Task: estimate the HSEsol result for ordered Ni5Se0.5S3.5 [P1].
Answer: calculated band-gap energy 0.00 eV

Task: estimate the r2SCAN+rVV10 result for the cesium strontium plutonium chloride Cs3SrPu2Cl9 [P-3m1].
Answer: calculated energy gap Eg in the insulating spin channel 5.79 eV

Q: What does HSE06 give for ordered BeSn0.5Si0.5P2 [I-4]?
A: The magnetization M is 0.00 μ_B/atom.

Task: estimate the r2SCAN+rVV10 result for the potassium ytterbium bromide K6YbBr8 [Fm-3m].
Answer: volume per atom 36.6 Å³ per atom

Q: What does rev-vdW-DF2 give for InGeTe3 [P-31m] (-0.5% equibiaxial strain in (0001))?
A: The total energy per atom referenced to zero strain is 0.447 meV atom⁻¹ and the average in-plane stress (tensile positive) is -0.417 GPa.

Task: estimate the PBEsol+DMFT result for AuNi2IO6 [R3].
Answer: largest lasting magnetic moment of any d shell in the paramagnetic regime 1.802 μB and largest instantaneous d-shell moment m_inst 1.861 μB

Q: What does r²SCAN give for Mn3Ir [P63/mmc]?
A: The unsigned on-site spin magnetic moment (Mn, w/ SOC) is 3.73 μB, the unsigned on-site spin magnetic moment (Ir, w/ SOC) is 0.15 μB and the total spin mag. moment incl. SO coupling is 3.98 μB per formula unit.

Task: estimate the r²SCAN result for BaThSc2Ge2N [P4/nmm].
Answer: surface energy of the most stable facet and termination 0.20 J m⁻² and WF of the most easily formed facet in its most stable termination 1.85 eV